Computed values

crystal & space group & method & result \\
\hline
FeGe$_{2}$ & I4/mcm, tetragonal & PET-OMat-S (machine-learned potential) & unit cell volume 174.7 Å³; number of formula units Z 4 \\
Ba$_{6}$GaInO$_{10}$ & I$\bar{4}$2m, tetragonal & MACE-MPA-0 (machine-learned potential) & unit cell volume 673.5 Å³; number of formula units Z 2; volume per atom 18.71 Å³ \\
Al$_{2}$MgO$_{6}$Sn & R3, rhombohedral & MACE-MPA-0 (machine-learned potential) & unit cell volume (hexagonal axes) 302.3 Å³; number of atoms in the cell 30 \\
Sn$_{4}$Ti$_{3}$Zr$_{2}$ & P6$_{3}$/mcm, hexagonal & DFT-PBE & cell volume 371.2 Å³; number of atoms in the cell 18 \\
ScNi2 & Fd-3m & DFT-PBEsol & unit cell volume 316.0 Å³; number of atoms in the cell 24; volume per atom 13.17 Å³ \\
Na3Au2Pb & Fmm2 & DFT-r2SCAN & cell volume V 582.0 Å³; number of formula units Z 4; volume per atom 24.25 Å³ \\
KF & Fm-3m & DFT-r2SCAN & volume of the conventional unit cell (Z = 4) 150.4 Å³; volume per atom 18.80 Å³ \\
AsGa$_{3}$N$_{2}$ & Imm2, orthorhombic & PET-OMat-S (machine-learned potential) & conventional cell volume (Z = 2) 179.9 Å³ \\
GaAlS3 & Cmc21 & r²SCAN+rVV10 & volume of the unit cell 391.0 Å³; number of formula units Z 4 \\
InO$_{3}$Sb & Pnma, orthorhombic & r²SCAN+rVV10 & unit-cell volume (80 atoms) 1124 Å³ \\
F$_{15}$Mn$_{4}$ & P1, triclinic & r²SCAN+U & unit cell volume (19 atoms) 235.8 Å³; volume per atom 12.41 Å³ \\
AlFe$_{4}$W & F$\bar{4}$3m, cubic & DFT-r2SCAN & unit cell volume (24 atoms) 303.1 Å³ \\
NbRe$_{3}$ & P2/m, monoclinic & PET-OMAD-S (machine-learned potential) & cell volume V 61.01 Å³; number of atoms in the cell 4 \\
CdLa5S8 & I-4 & DFT-PBEsol & volume of the conventional unit cell 636.9 Å³; number of formula units Z 2 \\
F$_{5}$RbS & Pnma, orthorhombic & DFT-r2SCAN & unit cell volume (28 atoms) 460.0 Å³; volume per atom 16.43 Å³ \\
AgV$_{7}$ & Im$\bar{3}$m, cubic & DFT-r2SCAN & volume of the unit cell 218.5 Å³; number of atoms in the cell 16 \\